First-principles data

| crystal | space group | theory | result |
|---|---|---|---|
| orthorhombic Co2Cu3 | Immm | PET-OMat-S (machine-learned potential) | unit cell volume (Z = 2) 114.7 Å³ |
| trigonal Cd4HgSe5 | P3m1 | r2SCAN meta-GGA | unit cell volume (20 atoms) 581.8 Å³ |
| Ni2TlP2 | I4/mmm | r2SCAN meta-GGA | unit cell volume (10 atoms) 182.6 Å³ |
| cubic BaCd3S4 | Pm-3m | DFT (PBE) | unit cell volume (8 atoms) 197.9 Å³ |
| tetragonal LiAu3 | I4/mmm | DFT (PBEsol) | unit cell volume 130.0 Å³; number of atoms in the cell 8; volume per atom 16.25 Å³ |
| Cu3Se2 | R32 | WC | unit cell volume (hexagonal axes) 249.8 Å³; number of formula units Z 3 |
| monoclinic KAuH2S2 | Pm | r2SCAN meta-GGA | unit cell volume 119.3 Å³; number of formula units Z 1 |
| cubic Nb3CrRu4 | Im-3m | AM05 | unit cell volume (16 atoms) 237.5 Å³ |
| trigonal CoNiAl3 | P3m1 | DFT (PBEsol) | unit cell volume (5 atoms) 66.99 Å³ |
| monoclinic Li2Tl3InBr6 | C2/m | r2SCAN+rVV10 | unit cell volume (24 atoms) 718.1 Å³ |
| orthorhombic Y(CO3)(OH) | - | r2SCAN meta-GGA | unit cell volume (28 atoms) 285.0 Å³ |
| epsilon-FeSi | P2_13 | r2SCAN meta-GGA | unit cell volume (Z = 4) 87.04 Å³ |
| monoclinic Mg2GeSn3O6 | Cm | HSE06 hybrid DFT | unit cell volume (24 atoms) 417.1 Å³ |
| monoclinic Cs3P2Br7Cl2 | Cm | DFT (PBEsol) | unit cell volume (Z = 2) 886.5 Å³ |
| La2UC2 | P-3m1 | r2SCAN+rVV10 | unit cell volume 109.8 Å³; number of atoms in the cell 5; volume per atom 21.95 Å³ |
| tetragonal Ba2CoF6 | I4/mmm | r2SCAN meta-GGA | unit cell volume 269.8 Å³; number of atoms in the cell 18; volume per atom 14.99 Å³ |
| orthorhombic BaSrMgAs2 | Cmc2_1 | PET-OMAD-S (machine-learned potential) | unit cell volume (Z = 4) 596.3 Å³ |
| monoclinic LiFeAs2O7 | C2 | DFT (PBEsol) | unit cell volume 258.1 Å³; number of formula units Z 2 |
| tetragonal Ca2LaTi2O7 | I4/mmm | r2SCAN+U | unit cell volume 298.6 Å³; number of formula units Z 2; volume per atom 12.44 Å³ |
| hexagonal RaZn(CO3)F2 | P6_3/m | r2SCAN meta-GGA | unit cell volume 211.0 Å³; number of atoms in the cell 16 |
| orthorhombic MnCo | Cmme | r2SCAN meta-GGA | unit cell volume (Z = 4) 97.92 Å³ |
| LaAuGaAl2 | Imm2 | r2SCAN meta-GGA | unit cell volume (Z = 2) 207.1 Å³; volume per atom 20.71 Å³ |
| trigonal VNbCB | P3m1 | PET-MAD-S 1.6 (machine-learned potential) | unit cell volume 42.06 Å³; number of formula units Z 1; volume per atom 10.52 Å³ |
| Ba2CoMoO6 | P4/mmm | MACE-MPA-0 (machine-learned potential) | unit cell volume (10 atoms) 141.9 Å³ |